Simulation summary

r²SCAN+U fit to orders, Monte Carlo predicts that BaSrNiPoO6 (space group I-4) (transition: Néel) has a Néel temperature TN from a fit to the energies of magnetic orderings of 120 K.
r²SCAN, averaged at 300 K predicts that Li9NS3 (space group Pm-3m) has an average hole effective mass of 2.17 m₀.
optB88-vdW predicts that the La-Cu compound LaCu2 (space group P6/mmm) (P = 10 GPa) has an electronic DOS in a window of about ±0.2 eV centered on the Fermi energy of 0.601 states/eV per atom and a mean magnitude of the group velocity on the Fermi surface of 5.365 10⁵ m/s.
r2SCAN meta-GGA predicts that Y3O4Br (space group R-3m) has a net magnetic moment μ of 0.0 μB per atom.
r2SCAN meta-GGA gives the manganese zinc germanide Mn2ZnGe (space group P4/mmm) a maximum atomic magnetic moment μ_max of 3.51 Bohr magnetons, a magnetization of 0.00 T, an unsigned degree of spin polarisation at EF of 0.0 % and a FM stabilisation energy against the most favourable competing order of -91 meV per magnetic atom.
r2SCAN meta-GGA predicts that Ca2AuSiI (space group R3m) (wavelength: 633, thickness: 10) has a smallest principal plasma frequency ħω_p of 1.19 eV, a reflectance (633 nm) of 25 %, a LSPR quality factor −ε′/ε″ (λ = 633 nm) of 0.00, a CIE L* of 63, a CIE a* of -6 and a color coordinate b* of -7.
DFT (PBEsol) predicts that the Ti-Ta-W compound TiTaW2 (space group P4mm) has an electronic DOS in a window of about ±0.2 eV centered on the Fermi energy of 1.114 states/eV per atom, a mean magnitude of the group velocity on the Fermi surface of 4.385 10⁵ m/s, a modulus of rigidity (Hill average) of 76.35 GPa, an E_Hill of 205.3 GPa, an elastic stiffness coefficient c11 of 340.8 GPa and an elastic stiffness coefficient c12 of 183.9 GPa.
r²SCAN+rVV10 predicts that K2AgFeI6 (space group P21/c) has a net magnetic moment μ of 0.0 μB per atom.
r2SCAN meta-GGA predicts that Ni2(BO3)(CO3) (space group P2/c) has a maximum atomic magnetic moment μ_max of 1.53 Bohr magnetons, a magnetization of 0.41 T, an unsigned degree of spin polarisation at EF of 100 % and a FM stabilisation energy against the most favourable competing order of 9.1 meV per magnetic atom.
r2SCAN meta-GGA gives the Th-Ir-Pd compound Th3Ir3Pd2 (space group Cmcm) a ρ_calc of 14.67 g cm⁻³, a formation energy with respect to competing phases of -2 meV/atom, an atomization energy per atom of 6.91 eV/atom and an electronic DOS g(EF) of 0.40 per eV per atom.
HSE06 hybrid DFT gives the strontium lutetium zinc oxide SrLu2ZnO5 (space group Cmcm) a calculated lowest direct bandgap of 4.94 eV.
r2SCAN meta-GGA gives Mg3TeS2 (space group Cmc2_1) a net magnetic moment μ of 0.0 μB per atom.
r2SCAN meta-GGA predicts that the yttrium titanium boride YTiB4 (space group Cmmm) has a cell volume per atom of 11 Å^3/atom.
r2SCAN meta-GGA predicts that Cs2Sr(N3)4 (space group Cmcm) has a ρ_calc of 3.18 g cm⁻³, a formation energy with respect to competing phases of 30 meV/atom and an atomization energy per atom of 4.25 eV/atom.
HSE06 hybrid DFT gives LaAgTi2O6 (space group P4/mmm) a net magnetic moment μ of 0.0 μB per atom.
DFT (PBEsol) gives tetragonal lead(II) titanate (space group P4mm) (remark: doubtful) a conduction-band effective mass of 0.80 m₀.